Simulation summary

compound & space group & case & functional & remark & E_form (E_F at midgap) [eV] \\
\hline
ZnGa₂O₄ spinel & - & fluorine substitutional on oxygen (F(O)), in the growth environment that most promotes this defect & r²SCAN with HSE06 band edges & further charges may be stable & -0.90 \\
CaGa2As2 & P63/mmc & Se on As's site, in the growth that favours it most & r²SCAN with HSE06 band edges & - & 1.89 \\
Ba₂SrAs₄ & Fdd2 & oxygen substitutional on arsenic (O(As)), 16b site (0.09, 0.33, 1.0), under growth conditions most favorable to the defect & r²SCAN+rVV10 with HSE06 band edges & further charges may be stable & 1.88 \\
Cu₂ZnIn₂S₅ & Cm & lithium substitutional on zinc (Li(Zn)), in the growth environment that most promotes this defect & r²SCAN with HSE06 band edges & - & 0.07 \\
CaCuSF & P4/nmm & sulfur vacancy (V(S)), in the growth environment that most promotes this defect & r²SCAN with HSE06 band edges & further charges may be stable & 2.28 \\
InSbS3 & Pnma & interstitial In, in the growth that favours it most & r²SCAN+rVV10 with HSE06 band edges & further charges may be stable & 0.94 \\
ZnGa4As4S & R3m & C on As's site, site 3a at 0 0 0.75, in the growth that favours it most & r²SCAN with HSE06 band edges & - & 0.98 \\
Li2Pt(IO3)6 & P3 & interstitial O, in equilibrium with the phases into which the crystal would decompose & r²SCAN with HSE06 band edges & - & 1.60 \\
NaNO & P21/c & C on O's site, site 4e at 0.27 0.55 0.18, in equilibrium with the phases into which the crystal would decompose & r²SCAN with HSE06 band edges & - & 7.61 \\
CaSc₂S₄ & Pnma & fluorine substitutional on sulfur (F(S)), 4c site (0.47, 0.25, 0.28), most favorable growth conditions for this defect & r²SCAN with HSE06 band edges & - & 0.08 \\
BaMg₃TiN₄ & Cm & lanthanum substitutional on barium (La(Ba)), in the growth environment that most promotes this defect & r²SCAN with HSE06 band edges & further charges may be stable & -0.22 \\
Y₂TeSe₂ & Immm & fluorine substitutional on selenium (F(Se)), in the growth environment that most promotes this defect & r²SCAN+rVV10 with HSE06 band edges & - & 0.78 \\
AgVO3·H2O & Pnma & interstitial Ag, in the growth that favours it most & r²SCAN+rVV10 with HSE06 band edges & further charges may be stable & 0.34 \\
Ba₂CaUO₆ & C2/m & oxygen vacancy (V(O)), 8j position, fractional coordinates 0.04, 0.26, 0.31, at the defect's most favourable allowed chemical potentials & r²SCAN with HSE06 band edges & further charges may be stable & -0.33 \\
Sr₂PO₃N & Pnma & oxygen vacancy (V(O)), position 8d, fractional coordinates 0.23, 0.53, 0.33, growth limit with the lowest E_form for this defect & r²SCAN with HSE06 band edges & further charges may be stable & 0.91 \\
2H-WS₂ & - & copper interstitial defect (Cuᵢ), in the growth environment that most promotes this defect & r²SCAN+rVV10 with HSE06 band edges & - & 1.25 \\
Hf₂ON₂ & P1 & oxygen interstitial (Oᵢ), in the growth environment that most promotes this defect & r²SCAN with HSE06 band edges & further charges may be stable & 2.31 \\
Ag₂Al₂Te₃Se & C2 & selenium on the aluminum site (Se(Al)), in the growth environment that most promotes this defect & r²SCAN+rVV10 with HSE06 band edges & - & 2.23 \\
alpha-Mg₂SiO₄ & - & nitrogen substitutional on oxygen (N(O)), 4c site (0.41, 0.25, 0.27), most favorable growth conditions for this defect & r²SCAN with HSE06 band edges & - & 2.08 \\
HfZr3O8 & P1 & O vacancy, site 1a at 0.34 0.36 0.4, in the growth that favours it most & r²SCAN with HSE06 band edges & further charges may be stable & -0.84 \\
YMoB₄ & Pbam & molybdenum vacancy (V(Mo)), in the growth environment that most promotes this defect & r²SCAN with HSE06 band edges & further charges may be stable & 3.62 \\
Ga₃O₃(PO₄) & R3m & nitrogen substitutional on oxygen (N(O)), 3a site, fractional coordinates 0, 0, 0.82, growth limit where the defect forms most readily & r²SCAN with HSE06 band edges & - & 2.03 \\
SrP₂ & P2₁/c & germanium substitutional on phosphorus (Ge(P)), at (0.43, 0.6, 0.28), Wyckoff 4e, for the growth condition that minimizes the defect's E_f & r²SCAN with HSE06 band edges & - & 1.00 \\
rutile SnO₂ & P4₂/mnm & aluminum substitutional on tin (Al(Sn)), in the growth environment that most promotes this defect & r²SCAN with HSE06 band edges & further charges may be stable & 1.76 \\
K₂LiInAs₂ & Cmce & potassium vacancy (V(K)), at (0.25, 0.18, 0.25), Wyckoff 8e, for the growth condition that minimizes the defect's E_f & r²SCAN+rVV10 with HSE06 band edges & - & 0.27 \\
Ba₃Sr₄O₇ & Immm & oxygen vacancy (V(O)), 4j position, fractional coordinates 0.5, 0, 0.07, at the defect's most favourable allowed chemical potentials & r²SCAN with HSE06 band edges & further charges may be stable & -1.00 \\
Nb₃Sb₂Te₅ & I4̄3m & iodine substitutional on tellurium (I(Te)), position 12d, fractional coordinates 0.25, 0.5, 0, growth limit with the lowest E_form for this defect & r²SCAN with HSE06 band edges & - & 1.41 \\
ZnPtF6 & R-3 & Zn vacancy, in the growth that favours it most & r²SCAN with HSE06 band edges & further charges may be stable & 0.87 \\
Zn₄O(AsO₄)₂ & P2₁/c & zinc interstitial (Znᵢ), in the growth environment that most promotes this defect & r²SCAN with HSE06 band edges & further charges may be stable & 0.11 \\
Sr(SCN)2 & C2/c & O on N's site, in equilibrium with the phases into which the crystal would decompose & r²SCAN with HSE06 band edges & - & 1.76 \\
stannite Cu₂CdSnSe₄ & I4̄2m & cadmium vacancy (V(Cd)), in the growth environment that most promotes this defect & r²SCAN with HSE06 band edges & further charges may be stable & 1.24 \\
MgGeN₂ & I4̄2d & nitrogen on the germanium site (N(Ge)), chemical potential limit: equilibrium with host decomposition phases & r²SCAN with HSE06 band edges & - & 8.24 \\